Formula	Symmetry	Method	Specific heat c at room temperature [J g⁻¹ K⁻¹]
monoclinic Ca2Si5N8	Cc, monoclinic	DFT (r2SCAN)	0.679
La2Zr2O7 pyrochlore	-	DFT (r2SCAN)	0.397
ordered Hf0.5Zr0.5O2	P-4m2, tetragonal	DFT (r2SCAN)	0.349
tetragonal Cu4TiS4	I-42m, tetragonal	DFT (r2SCAN)	0.480